| formula | symmetry | method | result |
|---|---|---|---|
| ScAgC$_{2}$ | P4/nmm | PET-OMat-S (machine-learned potential) | unit cell volume (Z = 2) 103.1 Å³ |
| α-cristobalite SiO$_{2}$ | - | r²SCAN+D3(BJ) | unit cell volume 163.4 Å³; number of atoms in the cell 12 |
| BeCdSeTe | R3m | PET-OMat-S (machine-learned potential) | unit cell volume (hexagonal axes) 258.2 Å³; number of atoms in the cell 12; volume per atom 21.51 Å³ |
| KAuSeS | Pmc2$_{1}$ | optB88-vdW | unit cell volume 208.0 Å³; number of formula units Z 2; volume per atom 26.01 Å³ |
| KCuSn$_{2}$ | Cmcm | DFT-r2SCAN | unit cell volume (16 atoms) 440.0 Å³; volume per atom 27.50 Å³ |
| Zn$_{2}$P$_{2}$S$_{6}$ | C2/m | HSE06+D3 | unit cell volume (20 atoms) 378.8 Å³ |
| Al$_{3}$Ni | Pm$\bar{3}$m | DFT-PBEsol | unit cell volume 55.24 Å³; number of formula units Z 1; volume per atom 13.81 Å³ |
| YGeTeO6 | P312 | MACE-MPA-0 (machine-learned potential) | unit cell volume 117.1 Å³; number of formula units Z 1; volume per atom 13.01 Å³ |
| Cu$_{3}$Au$_{2}$Sn | C2 | DFT-r2SCAN | unit cell volume 184.3 Å³; number of atoms in the cell 12 |
| SrMg$_{3}$Cu$_{2}$ | P6/mmm | DFT-r2SCAN | unit cell volume 394.2 Å³; number of atoms in the cell 18 |
| Lu$_{3}$N$_{2}$ | P$\bar{3}$m1 | r²SCAN+SOC | unit cell volume 81.72 Å³; number of formula units Z 1 |
| Ag$_{2}$AuIn | P4/mmm | PET-OMat-S (machine-learned potential) | unit cell volume (4 atoms) 75.83 Å³; volume per atom 18.96 Å³ |